orthorhombic La₂Ni₂Zn (space group Immm)
functional: r2SCAN meta-GGA
ħω_ph at 50% of cumulative ρ(77 K): 8.6 meV

hexagonal InPt₂Y (space group P6₃/mmc)
functional: PBEsol with spin–orbit coupling
ħω_ph at 50% of cumulative ρ(77 K): 10 meV

monoclinic RuSc₂Si₂ (space group C2/m)
functional: r2SCAN meta-GGA
ħω_ph at 50% of cumulative ρ(77 K): 18 meV

hexagonal Ni₂P (space group P6̄2m)
functional: r2SCAN meta-GGA
ħω_ph at 50% of cumulative ρ(77 K): 11 meV

orthorhombic GeLa₃Pd₃ (space group Imm2)
functional: r2SCAN meta-GGA
ħω_ph at 50% of cumulative ρ(77 K): 7.7 meV

orthorhombic Pd₇Se₄ (space group P2₁2₁2)
functional: r2SCAN meta-GGA
ħω_ph at 50% of cumulative ρ(77 K): 9.7 meV

rhombohedral Pt₃Sn₄ (space group R3̄m)
functional: PBEsol with spin–orbit coupling
ħω_ph at 50% of cumulative ρ(77 K): 7.2 meV

orthorhombic AlGeSc (space group Cmcm)
functional: r2SCAN meta-GGA
ħω_ph at 50% of cumulative ρ(77 K): 18 meV

LaNiZn (space group P-62m)
functional: r2SCAN meta-GGA
ħω_ph at 50% of cumulative ρ(77 K): 8.7 meV

trigonal InRh₃Sc₂ (space group P3̄m1)
functional: r2SCAN meta-GGA
ħω_ph at 50% of cumulative ρ(77 K): 15 meV

tetragonal B₂C₂Y (space group P4/mbm)
functional: r2SCAN meta-GGA
ħω_ph at 50% of cumulative ρ(77 K): 20 meV

monoclinic P₂W
functional: r2SCAN meta-GGA
ħω_ph at 50% of cumulative ρ(77 K): 18 meV

La2NiSb4 (space group P-4m2)
functional: r2SCAN meta-GGA
ħω_ph at 50% of cumulative ρ(77 K): 11 meV

cubic Pt₇Sb (space group Fm3̄m)
functional: r2SCAN meta-GGA
ħω_ph at 50% of cumulative ρ(77 K): 6.5 meV

TiW7 (space group Im-3m)
functional: r2SCAN meta-GGA
ħω_ph at 50% of cumulative ρ(77 K): 19 meV

CaLaPtZn (space group Amm2)
functional: PBEsol with spin–orbit coupling
ħω_ph at 50% of cumulative ρ(77 K): 7.6 meV